| Compound | Symmetry | Functional | Remark | Result |
|---|---|---|---|---|
| BaRhInSn | R3m | r2SCAN | - | hyperbolic bandwidth 0.00 eV; mean imaginary part of the interband dielectric function from 800 to 2500 nm 21 |
| Nb6W5Fe | Immm | r2SCAN | - | magnitude of the Fe spin magnetic moment with spin-orbit coupling 2.15 Bohr magnetons |
| KTbMgBr6 | P-31c | r²SCAN+rVV10 | 4f levels left out | calculated energy gap 4.8 eV |
| RbMgP | P4/nmm | PBEsol+D3 | - | average volume per atom 25 A^3/atom |
| YB2 on GaN(000-1) | - | r²SCAN with HSE06 band edges | this method failed its lab check | n-SBH -0.49 eV; p-SBH 3.64 eV |
| Sr2In2Bi2P | C2/m | r²SCAN+rVV10 | - | average volume per atom 31 A^3/atom |
| TiFe2B4 | Immm | r2SCAN | - | first-neighbor distance r(B–B) 1.75 Å; nearest-neighbour Fe–B distance 2.16 Å; nearest-neighbour Ti–B distance 2.32 Å |
| Cu2AlBSe4 | I-4 | the study of doping limits (r²SCAN, against HSE06's band edges) | - | n-type dopability limit below the conduction-band minimum (CBM) 1.79 eV; Fermi-level limit for hole doping, measured upward from the top of the valence band -0.42 eV |